Simulation summary

1. La4Cu6MnS10 (P-1): r²SCAN highest mode slope 6.3 cm-1/GPa, highest mode Gruneisen parameter 1.46, least Gruneisen parameter of modes from 50 cm-1 1.0, bulk modulus 78 GPa
2. K2HgO2 (I4/mmm): r²SCAN highest mode slope 6.3 cm-1/GPa, highest mode Gruneisen parameter 0.32, least Gruneisen parameter of modes from 50 cm-1 -0.8, bulk modulus 32 GPa
3. Sc2RuSi2 (C2/m): r²SCAN highest mode slope 3.9 cm-1/GPa, highest mode Gruneisen parameter 1.19, least Gruneisen parameter of modes from 50 cm-1 0.7, bulk modulus 129 GPa
4. magnesium vanadium oxide Mg3VO4 (Cmmm): r2SCAN+U highest mode slope 4.2 cm-1/GPa, highest mode Gruneisen parameter 1.20, least Gruneisen parameter of modes from 50 cm-1 0.96, bulk modulus 171 GPa
5. CaFe2As2 (calcium iron arsenide) (I4/mmm): r²SCAN (remark: In frozen waves, with the same functional and other k-points, the mode nearest to the one at 239 cm⁻¹ lies at 228, so that frequency is doubtful; In frozen waves, with the same functional and other k-points, the mode nearest to the one at 266 cm⁻¹ lies at 254, so that frequency is doubtful) highest mode slope 5.6 cm-1/GPa, highest mode Gruneisen parameter 1.27, least Gruneisen parameter of modes from 50 cm-1 0.6, bulk modulus 60 GPa
6. ScAu3 (Pmmn): r²SCAN highest mode slope 3.5 cm-1/GPa, highest mode Gruneisen parameter 2.21, least Gruneisen parameter of modes from 50 cm-1 2.19, bulk modulus 133 GPa
7. Mg3Pt2Al intermetallic (Fd-3m): r²SCAN highest mode slope 5.9 cm-1/GPa, highest mode Gruneisen parameter 1.85, least Gruneisen parameter of modes from 50 cm-1 0.6, bulk modulus 109 GPa
8. lanthanum ruthenium silicide LaRu2Si2 (I4/mmm): r²SCAN highest mode slope 2.6 cm-1/GPa, highest mode Gruneisen parameter 0.79, least Gruneisen parameter of modes from 50 cm-1 0.77, bulk modulus 119 GPa
9. Mg3TeO6 (magnesium orthotellurate) (R-3): r²SCAN highest mode slope 6.1 cm-1/GPa, highest mode Gruneisen parameter 1.08, least Gruneisen parameter of modes from 50 cm-1 0.2, bulk modulus 137 GPa
10. yttrium scandium oxide Y3ScO6 (Ia-3): r²SCAN highest mode slope 5.3 cm-1/GPa, highest mode Gruneisen parameter 1.36, least Gruneisen parameter of modes from 50 cm-1 -0.1, bulk modulus 154 GPa
11. ordered Ga0.25Al1.75O3 (R-3): r²SCAN highest mode slope 3.6 cm-1/GPa, highest mode Gruneisen parameter 1.15, least Gruneisen parameter of modes from 50 cm-1 0.65, bulk modulus 254 GPa
12. WFe2 intermetallic (P6_3/mmc): r²SCAN highest mode slope 2.8 cm-1/GPa, highest mode Gruneisen parameter 1.45, least Gruneisen parameter of modes from 50 cm-1 0.2, bulk modulus 226 GPa
13. barium vanadium oxide BaV6O11 (Cmcm): r2SCAN+U highest mode slope 3.7 cm-1/GPa, highest mode Gruneisen parameter 0.96, least Gruneisen parameter of modes from 50 cm-1 0.37, bulk modulus 187 GPa
14. GeSiTe3 (P-31m): r2SCAN+rVV10 highest mode slope 7.1 cm-1/GPa, highest mode Gruneisen parameter 0.39, least Gruneisen parameter of modes from 50 cm-1 -0.1, bulk modulus 26 GPa
15. ordered Hg0.25Cd0.75Te (P-4m2): r2SCAN+rVV10 highest mode slope 4.7 cm-1/GPa, highest mode Gruneisen parameter 1.30, least Gruneisen parameter of modes from 50 cm-1 1.3, bulk modulus 43 GPa
16. B2 RhIn: r²SCAN highest mode slope 2.7 cm-1/GPa, highest mode Gruneisen parameter 2.65, least Gruneisen parameter of modes from 50 cm-1 2.65, bulk modulus 171 GPa
17. thallium yttrium selenide TlYSe2 (R-3m): r2SCAN+rVV10 highest mode slope 4.3 cm-1/GPa, highest mode Gruneisen parameter 0.97, least Gruneisen parameter of modes from 50 cm-1 0.97, bulk modulus 46 GPa
18. BaAl2(P2O7)2 (P-1): r²SCAN highest mode slope 3.0 cm-1/GPa, highest mode Gruneisen parameter 0.16, least Gruneisen parameter of modes from 50 cm-1 0.16, bulk modulus 67 GPa
19. Mg2PtSi (P63/mmc): r²SCAN highest mode slope 4.9 cm-1/GPa, highest mode Gruneisen parameter 1.51, least Gruneisen parameter of modes from 50 cm-1 -0.1, bulk modulus 104 GPa
20. Sr3P6O6N8 (P-3): r²SCAN highest mode slope 2.3 cm-1/GPa, highest mode Gruneisen parameter 0.17, least Gruneisen parameter of modes from 50 cm-1 0.08, bulk modulus 93 GPa